Simulation summary

Within PBE+D3, D022 VPt₃ is found to have a spin contribution to the V magnetic moment of 0.74 Bohr magnetons and a spin contribution to the Pt magnetic moment of 0.04 Bohr magnetons. When VPt3 (phase not stated) is measured, the ordered moment is 1 μB (for V, 1.7 K, atomically ordered).